DFT results

With r2SCAN meta-GGA, we obtain for YTi3Fe8 (R3m, No. 160) an E_form of -0.14 eV atom⁻¹.

With HSE06 hybrid DFT, we obtain for C15H12N2O4 (P-1, No. 2) a computed minimum direct band gap of 2.79 eV and a computed SOC-corrected band gap of 2.79 eV.

With r2SCAN meta-GGA, we obtain for Cu2ZnSiSe2S2 (Fmm2, No. 42) a density of states effective mass for electrons of 0.20 m₀, a 300 K effective density of conduction-band states NC of 2.2e+18 cm⁻³, an energy difference between the first and second conduction bands of 0.77 eV, a hole eff. mass of 0.77 m₀, a density-of-states mass md* for holes of 1.3 m₀ and an effective density of states in the valence band at 300 K of 3.8e+19 cm⁻³.

With r2SCAN meta-GGA, we obtain for Ti2CrCo (P4/mmm, No. 123) an average QTAIM charge of Ti of 1.13 e, an average QTAIM charge of Cr of -0.77 e and an average QTAIM charge of Co of -1.49 e.

With r2SCAN meta-GGA, we obtain for the C interstitial in Ti6N (P-31m, No. 162) a binding energy of a single interstitial C atom of 1.84 eV, a change in cell volume induced by one extra carbon atom of 6.0 Å^3 and a change in total magnetic moment of the cell on adding one C atom of 0.00 μ_B.

With r2SCAN+rVV10, we obtain for cubic LaAlO3(110) on top of orthorhombic Rh2O3(010) a work of separation W_sep of 3.20 J m⁻², a minimum interfacial distance of 1.96 Å and an interfacial dipole energy of -1.19 eV.

Calculations on Ba3Al10GeO20 (C2/m, No. 12) (calculated at 600 K) with r2SCAN meta-GGA yield a third-order force as a percentage of the second-order force for classical thermal displacements of 19, a percent 4-phonon contribution to τ⁻¹ of heat-carrying phonons of 11 and a wave-like tunneling share of κL in percent of 30.

Calculations on Y2ZrPd5Al2 (P4/mbm, No. 127) with r2SCAN meta-GGA yield a resistivity × MFP, worst axis of 22.8 ×10⁻¹⁶ Ω m².

With anisotropic Eliashberg theory in r2SCAN, we obtain for Sr2ZnGeSi2 (Pmm2, No. 25) (spin-orbit: if heavy) a r2SCAN superconducting critical temperature from the anisotropic Eliashberg equations with any spin–orbit coupling (SOC) correction applied of 1.9 K.

Calculations on Y3Pt4Ga2 (C2/m, No. 12) with r2SCAN meta-GGA yield a computed SOC-corrected band gap of 0.00 eV.

Calculations on defect-spinel Al2S3 (calculated at 300 K) with r2SCAN meta-GGA yield a median MFP of heat-carrying phonons of 70 nm, a median phonon group velocity (heat-carrying modes) of 4.1 km s⁻¹ and a thermal-conductivity-weighted median phonon lifetime of 14 ps.

With r2SCAN+rVV10, we obtain for La4AsS2 (Cmcm, No. 63) a formation energy relative to the convex hull of 90 meV atom⁻¹, a cohesive energy Ec of 5.59 eV atom⁻¹ and a calculated density of 5.88 g cm⁻³.

With r2SCAN meta-GGA, we obtain for Sr2MgIr2 (Immm, No. 71) (remark: metallic, and in good metals electrons carry most of the heat) a Pugh's ductility index (B/G) of 2.64, a P-wave velocity VP of 3.58 km s⁻¹, a transverse sound velocity of 1.79 km s⁻¹, a mean acoustic wave velocity of 2.01 km s⁻¹, a Debye temperature θD of 208 K and a minimum lattice contribution to the thermal conductivity of 0.48 W/m·K.

With r2SCAN+rVV10, we obtain for LaNpCl6 (P-6) a net magnetization of 0.00 μB/atom.

With r2SCAN with HSE06 band edges, we obtain for a Cl-for-O substitution in Mg2HfO4 (C2/m, No. 12) (site multiplicity 4, Wyckoff letter i, coordinates 0.45, 0, 0.21) (remark: further charges may be stable) a ZPL position for hole capture by a center of charge 0 of 4.69 eV, a reorganisation energy λ for hole capture by a centre of charge 0 of 1.41 eV, an average phonon energy for hole capture in charge state 0 of 60 meV, a S (Huang–Rhys, lower bound) for h⁺ capture at q = 0 of 23.4, a ΔEb (classical, nonradiative hole capture, q = 0) of 1.91 eV and a vertical emission energy for radiative hole capture by the 0 state of 3.28 eV.

Calculations on p-type carriers in skutterudite IrAs3 with r2SCAN+SOC (remark: The undoped crystal's own electrons and holes change the coefficient by 10 μV/K or more up to 10¹⁸ per cm³ at 600 K and up to 10¹⁸ at 900 K, and the second set's often at heavier doping and lower temperature too. Those values hang on the gap, and on giving electrons and holes the same relaxation time. r2SCAN usually makes a gap too narrow. HSE06 gives these bands a gap of 0.78 eV) yield a Seebeck coefficient S at T = 600 K and doping concentration 1e+18 cm⁻³ of 248 uV/K and a Seebeck coefficient S at T = 600 K and doping concentration 1e+19 cm⁻³ of 116 uV/K.